Within DFT-PBEsol, Zn2SnPbSb4 (space group I-4, No. 82) is found to have a lowest q = 0 optical phonon frequency ν_opt (minus sign if imaginary) of 37.51 cm⁻¹. Within rVV10, MgThBr6 (space group C2/m) is found to have a lowest q = 0 optical phonon frequency ν_opt (minus sign if imaginary) of 37.49 cm⁻¹. NbB4 (space group Immm) was studied in DFT-HSE06, where its lowest q = 0 optical phonon frequency ν_opt (minus sign if imaginary) equals 316.5 cm⁻¹. Within r2SCAN+D4, ordered Cd0.25Zn0.75Te (space group P-4m2, No. 115) is found to have a lowest q = 0 optical phonon frequency ν_opt (minus sign if imaginary) of 37.31 cm⁻¹, a mean clamped-ion dielectric constant of 7.778 and a mean long-wavelength refractive index of 2.789. Within DFT-PBEsol, Sr6AsN (space group C2/m, No. 12) is found to have a lowest q = 0 optical phonon frequency ν_opt (minus sign if imaginary) of 52.18 cm⁻¹. zirconium monotelluride (space group P4/nmm, No. 129) (+2.4% biaxial strain in the (001) plane) was studied in optB88-vdW (remark: doubtful), where its lowest q = 0 optical phonon frequency ν_opt (minus sign if imaginary) equals 39.01 cm⁻¹. Within PET-OMat-S (machine-learned potential), BaPtZn2Ge (space group I4mm, No. 107) is found to have a lowest q = 0 optical phonon frequency ν_opt (minus sign if imaginary) of 70.51 cm⁻¹. Within DFT (LDA), strontium nitride fluoride (space group R-3m, No. 166) is found to have a lowest q = 0 optical phonon frequency ν_opt (minus sign if imaginary) of 112.0 cm⁻¹, a mean clamped-ion dielectric constant of 4.896 and a mean long-wavelength refractive index of 2.213. Sn2GeSe3 (space group P3m1) (-0.8% biaxial strain in the (11-20) plane) was studied in DFT-r2SCAN, where its lowest q = 0 optical phonon frequency ν_opt (minus sign if imaginary) equals 45.64 cm⁻¹. Within rVV10, Ti2SnS5Se (space group P3m1, No. 156) is found to have a lowest q = 0 optical phonon frequency ν_opt (minus sign if imaginary) of 23.52 cm⁻¹. Within DFT-PBEsol, LiSrP (space group P-6m2, No. 187) is found to have a lowest q = 0 optical phonon frequency ν_opt (minus sign if imaginary) of 126.8 cm⁻¹. Within DFT-PBEsol, Sn2Ge5C (space group Cmm2) (-0.8% biaxial strain in the (100) plane) is found to have a lowest q = 0 optical phonon frequency ν_opt (minus sign if imaginary) of 57.55 cm⁻¹.